| formula | space group | theory | remark | formation enthalpy [eV per atom] | expt. |
|---|---|---|---|---|---|
| LiTa2H6 | C2/m | r2SCAN | - | -0.24 | - |
| Ga5Ge | Cmmm | r2SCAN | - | 0.20 | - |
| Sc6VTe2 | P-62m | r2SCAN | - | -0.62 | - |
| TiWN2 | Pc | r2SCAN | - | -1.19 | - |
| Y3CuAl5 | P-62m | r2SCAN | - | -0.55 | - |
| Rb2(HF)(BF4)F | Cm | r2SCAN | - | -2.89 | - |
| Ga2Al2N3As | Cmm2 | r2SCAN | - | -0.64 | - |
| Cs2Na2TiTe4 | C222 | MACE-MPA-0 (machine-learned potential) | - | -0.98 | - |
| Er5Pt3 | P63/mcm | r2SCAN | - | -1.14 | - |
| GaPO4 | I-4 | r2SCAN | - | -2.30 | GaPO4 (trigonal, P3121): formation enthalpy -1413 kJ/mol |
| Ta2WSnS8 | P3m1 | LDA | - | -1.04 | - |
| CdAl2O4 | P-42m | optB88-vdW | doubtful: it includes the strain energy of another functional's geometry | -2.57 | CdAl2O4 (phase not stated): formation enthalpy -1919 kJ/mol, or -2.8413 eV/atom (298 K) |
| LaAgO3 | Ama2 | rSCAN | doubtful: it includes the strain energy of another functional's geometry | -2.05 | - |
| Pd2AsO4 | P-1 | r2SCAN | - | -0.74 | - |
| Pt3Ni5Ge3Si5 | Cm | mBEEF | doubtful: it includes the strain energy of another functional's geometry | -0.51 | - |
| cubic Laves phase YbIr2 | - | r2SCAN | - | -0.73 | - |
| TiPtSn | P63/mmc | HSE06 | doubtful: it includes the strain energy of another functional's geometry | -0.73 | - |
| KAcPb2Se4 | I4/mmm | SevenNet-l3i5 (machine-learned potential) | - | -1.16 | - |
| CuSbTe2 | P3m1 | r2SCAN+rVV10 | - | -0.06 | - |
| CeCu2Zn3 | P6/mmm | r2SCAN | - | -0.29 | - |
| CaBi6V4O20 | P-1 | HSE06 | - | -1.95 | - |
| Y2AgSn | P4/mmm | r2SCAN | - | -0.57 | - |
| Cu2HfTeSe2 | C2/m | r2SCAN | - | -0.74 | - |
| Sb2OSe2 | C2/m | r2SCAN+rVV10 | - | -0.67 | - |